Computed values

At the r2SCAN+rVV10 level, Hg7Cd24TaTe32 (space group P-42m) shows a unit-cell volume (Z = 1) of 2225 Å³. According to GGA-PBE, Ti2B2N (space group R-3m) has a unit-cell volume (hexagonal axes) of 269.1 Å³ and a number of atoms in the cell of 30.